DFT results

Hg8S6SeTe (R3m) was studied in DFT-r2SCAN, where its unit cell volume (hexagonal axes) equals 1322 Å³ and its number of formula units Z equals 3.

Within DFT-r2SCAN, PbCuVO4(OH) (Pnma) is found to have a conventional cell volume (36 atoms) of 430.2 Å³ and a volume per atom of 11.95 Å³.

MgBeZn2Se4 (I-42m, #121) was studied in DFT-HSE06, where its unit cell volume equals 354.2 Å³ and its number of atoms in the cell equals 16.

HfTi2O (Cmmm, #65) was studied in SevenNet-l3i5 (machine-learned potential), where its cell volume equals 117.9 Å³, its number of atoms in the cell equals 8 and its volume per atom equals 14.73 Å³.